monoclinic La3CoIn [C2/m] | r2SCAN | energy above hull 93 meV/atom | cohesive energy 4.03 eV/atom | states at Fermi level 0.75 per eV per atom | unenhanced Sommerfeld coefficient 8.90 mJ/(mol K²) | density 6.51 g/cm³
Ca2MgZn [P4/mmm] | r2SCAN | energy above hull 21 meV/atom | cohesive energy 1.99 eV/atom | states at Fermi level 0.66 per eV per atom | unenhanced Sommerfeld coefficient 6.24 mJ/(mol K²) | density 2.54 g/cm³
tetragonal AcMg2In2 [I4/mmm] | r2SCAN | energy above hull 0.0 meV/atom | cohesive energy 2.82 eV/atom | states at Fermi level 0.32 per eV per atom | unenhanced Sommerfeld coefficient 3.75 mJ/(mol K²) | density 6.00 g/cm³ | formation energy with spin-orbit coupling -0.470 eV/atom
orthorhombic Zr5Ru6Sb [Immm] | r2SCAN | energy above hull 40 meV/atom | cohesive energy 6.38 eV/atom | states at Fermi level 0.43 per eV per atom | unenhanced Sommerfeld coefficient 12.1 mJ/(mol K²) | density 9.57 g/cm³ | formation energy with spin-orbit coupling -0.642 eV/atom